DFT results

Mo<sub>2</sub>RhNi [I4/mmm, No. 139] was studied in r2SCAN, where its volume of the conventional unit cell equals 110.3 Å³, its number of formula units Z equals 2 and its volume per atom equals 13.79 Å³. Within r2SCAN, Ba<sub>3</sub>Nb<sub>16</sub>O<sub>23</sub> [Cmmm, No. 65] is found to have a volume of the conventional unit cell of 1091 Å³ and a number of formula units Z of 2.